First-principles data

1. Ge2 Ir2 Y1 (P4/nmm): r²SCAN reflectance (450 nm) 43 %, reflectance (550 nm) 50 %, reflectance (633 nm) 53 %, reflectance (650 nm) 55 %
2. Sc3Hf3TiN8 (R-3m): r²SCAN reflectance (450 nm) 36 %, reflectance (550 nm) 25 %, reflectance (633 nm) 18 %, reflectance (650 nm) 17 %
3. Cu6 Mg1 Y12 (Im-3): r²SCAN reflectance (450 nm) 55 %, reflectance (550 nm) 55 %, reflectance (633 nm) 56 %, reflectance (650 nm) 56 %
4. Ge2 La1 Ni9 (I41/amd): r²SCAN reflectance (450 nm) 58 %, reflectance (550 nm) 65 %, reflectance (633 nm) 67 %, reflectance (650 nm) 67 %
5. Mg1 Rh8 (I4/mmm): r²SCAN reflectance (450 nm) 74 %, reflectance (550 nm) 76 %, reflectance (633 nm) 78 %, reflectance (650 nm) 78 %
6. Nb1 Rh4 Sc3 (P4/mmm): r²SCAN reflectance (450 nm) 37 %, reflectance (550 nm) 49 %, reflectance (633 nm) 57 %, reflectance (650 nm) 58 %
7. Zr2TiNiIr2Al3 (Amm2): r²SCAN reflectance (450 nm) 51 %, reflectance (550 nm) 54 %, reflectance (633 nm) 54 %, reflectance (650 nm) 55 %
8. MgIr5Ga4 (P4/mmm): r²SCAN reflectance (450 nm) 45 %, reflectance (550 nm) 46 %, reflectance (633 nm) 50 %, reflectance (650 nm) 51 %
9. As1 La6 S2 Te3 (C2/m): r2SCAN+rVV10 reflectance (450 nm) 22 %, reflectance (550 nm) 17 %, reflectance (633 nm) 13 %, reflectance (650 nm) 15 %
10. CaAuZn2Si (I4mm): r²SCAN reflectance (450 nm) 56 %, reflectance (550 nm) 52 %, reflectance (633 nm) 46 %, reflectance (650 nm) 44 %
11. Co3 Ge1 Si2 (P6/mmm): r²SCAN reflectance (450 nm) 33 %, reflectance (550 nm) 56 %, reflectance (633 nm) 63 %, reflectance (650 nm) 63 %
12. Ge2 Mg1 Rh2 (P21/m): r²SCAN reflectance (450 nm) 41 %, reflectance (550 nm) 43 %, reflectance (633 nm) 44 %, reflectance (650 nm) 44 %
13. Zr2TaZn (P4/mmm): r²SCAN reflectance (450 nm) 53 %, reflectance (550 nm) 49 %, reflectance (633 nm) 47 %, reflectance (650 nm) 48 %
14. Ni2 Pt1 Sb6 (P-31m): r²SCAN reflectance (450 nm) 68 %, reflectance (550 nm) 67 %, reflectance (633 nm) 65 %, reflectance (650 nm) 65 %
15. Al4 Rh1 Sr1 (Pmma): r²SCAN reflectance (450 nm) 56 %, reflectance (550 nm) 54 %, reflectance (633 nm) 56 %, reflectance (650 nm) 56 %
16. La3Au4Ga2 (C2/m): r²SCAN reflectance (450 nm) 45 %, reflectance (550 nm) 54 %, reflectance (633 nm) 60 %, reflectance (650 nm) 61 %